First-principles data

Formula  Space group  Theory  Result
perovskite MgKF3  Pm-3m  PET-OMAD-S (machine-learned potential)  unit cell volume (Z = 1) 63.59 Å³
rhombohedral In3ScS6  R3  r²SCAN  unit cell volume (hexagonal axes, 30 atoms) 661.5 Å³; volume per atom 22.05 Å³
rhombohedral Al2AsSb  R3m  PBEsol  unit cell volume (hexagonal axes) 625.2 Å³; number of atoms in the cell 24
hexagonal GaRuTi  P-62m  PBEsol  unit cell volume (9 atoms) 129.8 Å³
SiO2  P6422  MACE-MPA-0 (machine-learned potential)  unit cell volume (Z = 3) 125.9 Å³
orthorhombic LiCs2AsO4  Cmc21  r2SCAN+rVV10  unit cell volume (Z = 4) 584.3 Å³; volume per atom 18.26 Å³
InBAs2  R3m  LDA  unit cell volume (hexagonal axes) 243.9 Å³; number of formula units Z 3
orthorhombic PbSn3Nb2  Fdd2  r²SCAN  unit cell volume (48 atoms) 1102 Å³; volume per atom 22.97 Å³
tetragonal SnY2ZnN4  I-42m  r²SCAN  unit cell volume (Z = 2) 254.2 Å³
trigonal Sn3GeSe8  P-3m1  PBE+D3(BJ)  unit cell volume (12 atoms) 295.6 Å³; volume per atom 24.63 Å³
Si  Cmcm  r²SCAN  unit cell volume 161.3 Å³; number of atoms in the cell 8; volume per atom 20.16 Å³
trigonal Sn9Ta7Ti11C12  P31m  r²SCAN  unit cell volume (39 atoms) 565.5 Å³
monoclinic NiRh3B2  C2/m  PET-OMat-S (machine-learned potential)  unit cell volume (24 atoms) 274.9 Å³
orthorhombic NbLaO4  Cmc21  r²SCAN  unit cell volume (24 atoms) 328.3 Å³
orthorhombic Ge3Si  Pmma  GFN1-xTB (tight binding)  unit cell volume (8 atoms) 190.0 Å³
tetragonal Co2CaGe2  I4/mmm  LDA  unit cell volume 152.7 Å³; number of atoms in the cell 10; volume per atom 15.27 Å³